DFT results

compound, space group, method, result
Ba3BiFe2O8, P-3m1, r2SCAN+U, mh* (ab plane) 22 mₑ; hole mass parallel to the c-axis 46 mₑ
RbNaScF5, C2/c, r2SCAN, mh* (∥ b) 12 mₑ; hole eff. mass (2° from a) 17 mₑ
TlSrTiBr6, Cc, r2SCAN+U+rVV10, hole mass 9° off [10−1] 4.8 mₑ; hole mass 18° off [101] 19 mₑ; mh* (∥ b) 31 mₑ
TlPdInCl6, P312, r2SCAN+rVV10, mh* (ab plane) 3.9 mₑ; hole mass parallel to the c-axis 3.4 mₑ
SrNiOS, P4/nmm, r2SCAN, mh* (ab plane) 0.86 mₑ; hole mass parallel to the c-axis 27 mₑ
C16H10Cl2N2O4, P2_1/c, r2SCAN+rVV10, hole eff. mass (3° from a) 4.2 mₑ; mh* (∥ b) 38 mₑ; hole effective mass at 3° from the c* axis 49 mₑ
fredrikssonite (Mg2MnO2(BO3)), -, r2SCAN+U, hole mass parallel to the c-axis 3.7 mₑ; mh* (∥ b) 4.0 mₑ; mh* along a 26 mₑ
KCoP3O9, P-6c2, r2SCAN+U, mh* (ab plane) 44 mₑ
RbPbCuS2, P2/c, r2SCAN+rVV10, hole mass parallel to the c-axis 0.63 mₑ; mh* (∥ b) 0.91 mₑ; hole effective mass along a* 3.2 mₑ
Bi6CrO12, R-3, r2SCAN, mh* (ab plane) 0.74 mₑ; hole mass parallel to the c-axis 4.0 mₑ
MnAs2O6, P-31m, r2SCAN+U, mh* (ab plane) 10 mₑ; hole mass parallel to the c-axis 14 mₑ
Na3Ca2OsO6, C2/m, r2SCAN, hole eff. mass (4° from a) 3.3 mₑ; hole effective mass at 4° from the c* axis 13 mₑ; mh* (∥ b) 24 mₑ
Sc2(SeO3)3·3H2O, R3c, r2SCAN, mh* (ab plane) 15 mₑ; hole mass parallel to the c-axis 10 mₑ
LaMoO4F, C2/m, r2SCAN, hole mass 5° off [101] 12 mₑ; hole mass 14° off [10−1] 22 mₑ
BaSeO4, I4_1/a, r2SCAN, mh* (ab plane) 4.6 mₑ; hole mass parallel to the c-axis 6.3 mₑ
Li2TaNbSe4, P-6m2, r2SCAN, mh* (ab plane) 0.66 mₑ; hole mass parallel to the c-axis 0.79 mₑ
Ba2Ti3Se8, C2/m, r2SCAN+rVV10, mh* (∥ b) 0.26 mₑ; hole effective mass at 4° from the c axis 0.84 mₑ; valence-band hole effective mass at an angle of 4° to the reciprocal axis a* 16 mₑ
AgRuTeO6, P-31c, r2SCAN, mh* (ab plane) 3.2 mₑ; hole mass parallel to the c-axis 1.4 mₑ
CuInSnS4, Imma, r2SCAN, mh* (∥ b) 0.94 mₑ; mh* along a 1.4 mₑ; hole mass parallel to the c-axis 1.5 mₑ
KBe2H5, C2, r2SCAN, hole effective mass at 14° from the c axis 0.77 mₑ; mh* (∥ b) 1.4 mₑ; valence-band hole effective mass at an angle of 14° to the reciprocal axis a* 1.6 mₑ
P2S7, P-1, r2SCAN+rVV10, mh* (∥ b) 0.87 mₑ; hole effective mass at 14° from the c* axis 5.6 mₑ; valence-band hole effective mass at an angle of 14° to the reciprocal axis a* 10 mₑ
chalcopyrite AgInSe2, -, r2SCAN+rVV10, mh* (ab plane) 0.76 mₑ; hole mass parallel to the c-axis 0.31 mₑ
SrVI4, C2/m, r2SCAN+U+rVV10, hole effective mass at 3° from the c axis 3.1 mₑ; mh* (∥ b) 3.3 mₑ; valence-band hole effective mass at an angle of 3° to the reciprocal axis a* 16 mₑ
Na2CdBr4, Cmmm, r2SCAN+rVV10, hole mass parallel to the c-axis 2.0 mₑ; mh* along a 3.6 mₑ; mh* (∥ b) 4.2 mₑ